DFT results

Calculations on hexagonal Co(0001) on a rock-salt NiO(100) substrate with r2SCAN+rVV10 yield a d_min (film–substrate) of 1.97 Å and an interfacial dipole shift of 1.17 eV.
With r2SCAN+rVV10, we obtain for fcc Rh(111) on a trirutile MgTa2O6(101) substrate a d_min (film–substrate) of 2.05 Å and an interfacial dipole shift of 0.759 eV.
With r2SCAN+rVV10, we obtain for R-3m Pt3Te4(0001) on Fd-3m C(110) a d_min (film–substrate) of 2.32 Å.
With r2SCAN+rVV10, we obtain for cubic C(100) on a rock-salt NiO(100) substrate a d_min (film–substrate) of 1.43 Å.